Li₂SrSiSe₄ (I4̄2m); DFT-r2SCAN; magnetic moment: 0.00 μB/formula unit
Sr₂CuO₂Br₂ (I4/mmm); DFT-PBEsol; magnetic moment: 0.00 μB/formula unit
LiThIr4 (F-43m); DFT-r2SCAN (remark: the magnetic order is undecided); magnetic moment: 0.54 μB/formula unit
HgGa4Sb4Te (Cm); DFT-r2SCAN; magnetic moment: 0.00 μB/formula unit
intermetallic Fe₅Pt₆Al (Cmmm); DFT-r2SCAN; magnetic moment: 17.77 μB/formula unit
barium tantalum oxide BaTaO₃ (Pn3̄); DFT-r2SCAN (remark: the magnetic order is undecided); magnetic moment: 0.33 μB/formula unit
NiAuO₂(NO₃) (P6₃/m); r2SCAN+rVV10; magnetic moment: 0.00 μB/formula unit
intermetallic ZrIrBi (F4̄3m); r2SCAN+D4; magnetic moment: 0.00 μB/formula unit